First-principles data

crystal  symmetry  theory  net spin moment [μB/atom]
W2O3  R-3c  r2SCAN+U  1.20